- Ir5RhMo2 (#38): DFT-r2SCAN elastic constant (C11) 681 GPa, elastic constant (C12) 205 GPa, elastic constant (C13) 212 GPa, elastic constant (C22) 634 GPa, elastic constant (C23) 210 GPa, elastic constant (C33) 624 GPa